With r²SCAN, we obtain for B2AsP in I-42d, #122 a bulk modulus B_0 of 155 GPa. With r²SCAN, we obtain for the Sc4IrZnGa2 (10-11) surface in R-3m, #166 (terminated by a half layer of Zn, with Sc beneath) a mean in-plane tensile surface stress of 1.2 N/m. With r²SCAN, we obtain for YAg3Se3 in R-3, #148 a slope of E_g versus pressure of 0.6 meV/GPa, a calculated volumetric deformation potential of the energy gap of -0.03 eV, a calculated a_V (lowest direct gap) of -0.03 eV and a bulk modulus (K) of 46.5 GPa. With HSE, we obtain for CaPu2Cl8 in C2/m, #12 a calculated bandgap of 3.45 eV. Calculations on V2CrTcNiAlB4 in Pmm2, #25 with r²SCAN (remark: the magnetic order is undecided) yield a largest local moment of 0.52 μ_B, a μ_0M of 0.14 T, an absolute spin polarisation at the Fermi level of 5 % and a FM stabilisation energy against the most favourable competing order of 1 meV per magnetic atom. Calculations on Ta5Mn in P4/mmm, #123 with r²SCAN yield a bulk modulus B_0 of 215 GPa. Calculations on Zr2FeZn in P4/mmm, #123 with r²SCAN yield a main component V_zz of the EFG tensor at Zr of 4.64 ×10²¹ V/m², an EFG asymmetry (Zr) of 0.38, an unsigned quadrupole coupling constant (QCC) of Zr of 19.8 MHz, a max. NQR freq. (Zr) of 5.77 MHz, a main component V_zz of the EFG tensor at Fe of -0.22 ×10²¹ V/m² and an EFG asymmetry (Fe) of 0.00. Calculations on ZrNbC in R3m, #160 with PET-OMAD-S (machine-learned potential) yield a wavenumber of the lowest-lying optical phonon at the Brillouin zone centre (negative if imaginary) of 177.8 cm-1.